r²SCAN+rVV10 predicts that NaTlCdCl6 [#163] has a computed lowest direct bandgap including spin-orbit interaction of 2.81 eV.
HSE06 hybrid DFT gives K3EuF7 [#8] a computed band gap of 1.12 eV.